Crystal  Space group  Method  Result
tetragonal Pb4SiGe  P4/mmm  SevenNet-0 (machine-learned potential)  conventional cell volume 183.8 Å³; number of formula units Z 1
triclinic C7H12Ag3N3O6S  P-1  r2SCAN+rVV10  conventional cell volume (64 atoms) 626.6 Å³
CsLi3Ta4S12  Im-3  GGA-PBEsol  conventional cell volume 775.6 Å³; number of formula units Z 2
tetragonal CsRbNiH4 (cesium rubidium nickel hydride)  I-4m2  PET-OMat-S (machine-learned potential)  conventional cell volume (Z = 2) 307.1 Å³
Mg2LaCu  F-43m  r²SCAN  conventional cell volume (Z = 4) 364.4 Å³
rhombohedral Lu2NiSb2 (lutetium nickel antimonide)  R3m  r²SCAN  conventional cell volume (hexagonal axes, 15 atoms) 352.0 Å³
orthorhombic PtPd2Co3Si3 (platinum palladium cobalt silicide)  Amm2  GGA-PBEsol  conventional cell volume (18 atoms) 222.6 Å³; volume per atom 12.36 Å³
hexagonal intermetallic Co6NiRh  P-6m2  r²SCAN  conventional cell volume (Z = 1) 89.36 Å³; volume per atom 11.17 Å³
orthorhombic Pt2Au2ZrO5 (platinum gold zirconium oxide)  Pmn2_1  r²SCAN  conventional cell volume (Z = 4) 530.4 Å³
hexagonal AuCuIn2O4 (gold copper indium oxide)  P-6m2  GGA-PBEsol  conventional cell volume 113.4 Å³; number of formula units Z 1; volume per atom 14.17 Å³
rhombohedral intermetallic Ba3Pd2  R-3  r²SCAN  conventional cell volume (hexagonal axes) 1608 Å³; number of formula units Z 9
cubic intermetallic Sc2MnGa6  Fm-3m  GGA-PBE  conventional cell volume (36 atoms) 626.4 Å³; volume per atom 17.40 Å³